When In2Ag3Li3 [R3m] is calculated with phonons alone in PBEsol, at 300 K, the 300 K mean free path of conduction electrons is 11.2 nm.
We ran PBE+D3(BJ) on a nanosheet of WSeTe [P6_3mc] (4 layers) and found that its cleaving energy is 0.72 J m⁻².
We ran PW91 on VC2 [P6/mmm] (on the lattice of VB2) and found that its D(E) averaged from about 0.2 eV below to about 0.2 eV above EF is 0.683 states/eV per atom, its mean Fermi speed is 5.442 10⁵ m/s and its maximum atom-resolved spin moment is 0.000 μ_B.
We ran GGA-PBEsol on a (100)-oriented surface of LiFeAs (lithium iron arsenide) [P4/nmm] (7.6 Å film) and found that its electron work function is 4.19 eV.
When fcc Ca [Fm-3m] (+2% biaxial strain in the (111) plane) is calculated with MEAM (force field), the energy relative to the unstrained structure is 3.487 meV/atom and the average in-plane normal stress (+ tensile, − compressive) is 0.614 GPa.
When Mn2Ge [Fm-3m] is calculated with r²SCAN, the largest site-resolved magnetic moment is 3.98 μ_B, the magnetic polarization J is 0.00 T and the FM stabilisation energy against the most favourable competing order is -265 meV per magnetic atom.
When ScGaN2 [R-3m] (+1% biaxial strain in the (0001) plane, other dimensions held) is calculated with GGA-PBEsol, the calculated Eg^dir is 2.738 eV.
When GdCs5O4 [R3] is calculated with GGA-PBE, the enthalpy of formation is -1.56 eV/atom.